Calculated properties

According to DFT (PBE), Mg₂Nb₃Si₃ (P6₃/mcm) has a net magnetic moment of 0.00 μB/formula unit.
According to r2SCAN meta-GGA, Ni₁₄CuGe (Amm2) has a net magnetic moment of 8.70 μB/formula unit.
At the DFT (PBEsol) level, MnHgTe₂ (R3̄m) (remark: another spin order may be lower) shows a net magnetic moment of 3.11 μB/formula unit.
At the r2SCAN meta-GGA level, K3Li2CuS3 (Pmmn) shows a net magnetic moment of 0.00 μB/formula unit.
According to r2SCAN+U, Mg₂NiO₃ (Immm) has a net magnetic moment of 0.00 μB/formula unit.
At the r2SCAN meta-GGA level, LiLaB₂O₅ (C2) shows a net magnetic moment of 0.00 μB/formula unit.
At the r2SCAN meta-GGA level, BaCaZnGa₂GeO₈ (Pc) shows a net magnetic moment of 0.00 μB/formula unit.
According to r2SCAN+D4, WO₂(TeO₃) (P1̄) has a net magnetic moment of 0.00 μB/formula unit.
At the r2SCAN meta-GGA level, AgReF₆ (R3̄) (remark: the magnetic order is undecided) shows a net magnetic moment of 2.0 μB/formula unit.
According to r2SCAN+rVV10, SrHCl (P4/nmm) has a net magnetic moment of 0.00 μB/formula unit.
At the revPBE level, trimanganese silicide (Mn₃Si) (Fm3̄m) (remark: doubtful) shows a net magnetic moment of 1.06 μB/formula unit.
At the r2SCAN meta-GGA level, MgPdRh₂O₆ (Cmmm) shows a net magnetic moment of 1.65 μB/formula unit.
According to r2SCAN meta-GGA, YMg₂Pd₅ (I4/mmm) has a net magnetic moment of 0.00 μB/formula unit.
According to r2SCAN meta-GGA, Ba₅Zr₂P₃ (Pc) (remark: the magnetic order is undecided) has a net magnetic moment of 0.91 μB/formula unit.
According to r2SCAN meta-GGA, BiHf₈Zr₇O₃₂ (Cmm2) has a net magnetic moment of 0.00 μB/formula unit.
At the r2SCAN+rVV10 level, Au₂SnO₄ (Amm2) shows a net magnetic moment of 0.00 μB/formula unit.
At the DFT (PBEsol) level, FeCo₃Ni₁₂ (Amm2) (remark: another spin order may be lower) shows a net magnetic moment of 15.52 μB/formula unit.
According to AM05, rutile chromium(IV) oxide has a net magnetic moment of 2.00 μB/formula unit.
According to r2SCAN meta-GGA, Ta₁₆GaC₈As₇ (P6̄m2) has a net magnetic moment of 0.00 μB/formula unit.
At the r2SCAN meta-GGA level, ReNiRu₂ (Pmm2) shows a net magnetic moment of 0.00 μB/formula unit.
At the r2SCAN+rVV10 level, Bi₂SbTe₃ (P3̄m1) shows a net magnetic moment of 0.00 μB/formula unit.
At the r2SCAN+rVV10 level, AgAlGe₂S₄ (P2₁/c) shows a net magnetic moment of 0.00 μB/formula unit.
According to r2SCAN meta-GGA, Sr₂CoRuO₆ (C2/m) has a net magnetic moment of 0.00 μB/formula unit.
At the r2SCAN meta-GGA level, Be2(BO3)F (R32) shows a net magnetic moment of 0.00 μB/formula unit.
At the r2SCAN+D4 level, Si₈Te₇S (P1̄) shows a net magnetic moment of 0.00 μB/formula unit.
At the r2SCAN+U+rVV10 level, Tl₂MnBr₅ (P4/mmm) shows a net magnetic moment of 4.0 μB/formula unit.
At the r2SCAN meta-GGA level, CuCo₂InTe₄ (I4̄2m) shows a net magnetic moment of 0.00 μB/formula unit.
At the r2SCAN meta-GGA level, dihafnium nitride (Hf₂N) (Pnnm) shows a net magnetic moment of 0.00 μB/formula unit.
At the r2SCAN meta-GGA level, TlMgVO₄ (P31c) shows a net magnetic moment of 0.00 μB/formula unit.
According to r2SCAN0, cesium fluoborate (CsBF₄) (P4/nbm) has a net magnetic moment of 0.00 μB/formula unit.
According to r2SCAN+rVV10, Sr₆Bi₃O (Cmc2₁) has a net magnetic moment of 0.00 μB/formula unit.
According to r2SCAN meta-GGA, TlAlO₂ (R32) has a net magnetic moment of 0.00 μB/formula unit.